First-principles data

Ca2NiCoSi4O12 [C2], at 600 K
functional: r2SCAN+U
frequency at which the normalised accumulated lattice thermal conductivity for 100 nm crystallites reaches 50%: 112 cm^-1
frequency at which the normalised accumulated lattice thermal conductivity for 100 nm crystallites reaches 90%: 456 cm^-1

AuTl2Br4 [P4/mmm]
functional: r2SCAN+rVV10 shifted to the HSE06 gap
computed absorption onset energy minus bandgap: 0.08 eV
energy at which direct absorption first reaches 10 per micrometre: 1.41 eV
optical absorption coefficient for vertical transitions at a wavelength of 589 nm: 0.18 per μm
limiting efficiency of a 0.5-micrometre-thick solar cell based on the direct absorption spectrum: 20.3 %

InPSeS3 [P1], at 300 K
functional: r2SCAN+rVV10
frequency at which the normalised accumulated lattice thermal conductivity for 100 nm crystallites reaches 50%: 41 cm^-1
frequency at which the normalised accumulated lattice thermal conductivity for 100 nm crystallites reaches 90%: 66 cm^-1

HfS [P63/mmc]
functional: vdW-DF-cx
V/N: 17 Å^3/atom